Crystal; Space group; Method; Permittivity at 633 nm (ε1); Permittivity at 633 nm (ε2)
Ba3Rh4Zn4; I-43m; r2SCAN; -3.4; 17
Zn6Ac2Si3; P-62m, #189; r2SCAN; 14; 33